First-principles data

Crystal, Symmetry, experiment, Method, Result
Li₂CoMnCl₆, "R3, #146", -, r²SCAN+U, cobalt site moment -2.67 μ_B; manganese site moment 4.47 μ_B
YZr3Al8, R3m, -, r²SCAN, yttrium site moment 0.06 μ_B
LiEuAs2O7, P1, -, r²SCAN, europium site moment 5.90 μ_B
Y2Ni2Pt5Cu, P4/mbm, -, r²SCAN, nickel site moment 0.48 μ_B; copper site moment 0.04 μ_B
RbEuZrF₇, "Cmcm, #63", -, r²SCAN, europium site moment 6.69 μ_B
Rb₄PaNp₃S₈, "R3̄m, #166", -, r²SCAN+rVV10, protactinium site moment 1.09 μ_B; neptunium site moment 3.70 μ_B
YScAs, I4/mmm, -, r²SCAN, yttrium site moment 0.22 μ_B; scandium site moment 0.53 μ_B
GdMg2MnH8, P-3m1, -, r²SCAN, gadolinium site moment 6.89 μ_B
VRh2Pt6, C2/m, -, r²SCAN, vanadium site moment -0.81 μ_B; rhodium site moment 0.58 μ_B
Sc₆Mg₂CN, "Fm3̄m, #225", -, r²SCAN, scandium site moment 0.09 μ_B; magnesium site moment 0.09 μ_B; carbon site moment -0.04 μ_B
Li₃La₂CeS₆, "C2/m, #12", -, r²SCAN, cerium site moment 0.99 μ_B
Co₄Pd₂Pt, "Cmmm, #65", -, r²SCAN, palladium site moment 0.27 μ_B; platinum site moment 0.33 μ_B
A15 V3Si, Pm-3n, -, r²SCAN, vanadium site moment 0.18 μ_B
Rb2KPuCl6, P21/c, -, r²SCAN+rVV10, plutonium site moment 4.70 μ_B
Sc₂Zr, "R32, #155", -, r²SCAN, zirconium site moment -0.15 μ_B
Na₂Mn₂Fe(PO₄)₃, "C2, #5", -, r²SCAN+U, iron site moment -4.00 μ_B
TaVMoFe, F-43m, -, r²SCAN, tantalum site moment -0.29 μ_B; vanadium site moment -1.11 μ_B; molybdenum site moment 0.34 μ_B; iron site moment 2.24 μ_B
Cs₃Ce₂PuTe₆, "C2/m, #12", -, r²SCAN+rVV10, cerium site moment 1.04 μ_B; plutonium site moment 4.97 μ_B
CrH₂P₃O₁₀, "P2₁/c, #14", -, r²SCAN+U, chromium site moment 2.42 μ_B
Na₂Cr₃Te₂Se₄, "C2/m, #12", -, r²SCAN, tellurium site moment -0.19 μ_B; selenium site moment -0.15 μ_B
FePt₂Zn, "P4/mmm, #123", -, r²SCAN, iron site moment 3.35 μ_B; platinum site moment 0.25 μ_B
Fe₄Rh₃Pt₂, "C2/m, #12", -, r²SCAN, platinum site moment 0.47 μ_B
K₂CdNpO₆, "Fm3̄m, #225", -, r²SCAN, cadmium site moment 0.05 μ_B; neptunium site moment 0.08 μ_B; oxygen site moment 0.13 μ_B
CrCo₂Ni, "P4/mmm, #123", -, r²SCAN, chromium site moment 2.75 μ_B; cobalt site moment -1.48 μ_B; nickel site moment -0.14 μ_B
Fe2Ni5Ir2, C2/m, -, r²SCAN, iron site moment 3.10 μ_B; iridium site moment 0.45 μ_B
CaLa₂Rh, "R3̄m, #166", -, r²SCAN, calcium site moment 0.08 μ_B
Sr4Th3PuN8, R-3m, -, r²SCAN, plutonium site moment 3.74 μ_B
Y₂MnSi, "Amm2, #38", -, r²SCAN, manganese site moment 3.77 μ_B
BaCuCrSe₃, "Cmcm, #63", -, r²SCAN, copper site moment -0.03 μ_B; chromium site moment 3.11 μ_B
AgPuO₃, "Pnma, #62", -, r²SCAN, plutonium site moment 2.78 μ_B
BaMgIrAl₂, "P4/mmm, #123", -, r²SCAN, barium site moment 0.11 μ_B; iridium site moment 0.12 μ_B
MnTe₂, "P3̄m1, #164", "MnTe2 (cubic, Pa-3): ordered moment 5 μB (for Mn, 4.2 K)", r²SCAN+rVV10, manganese site moment 3.67 μ_B; tellurium site moment -0.21 μ_B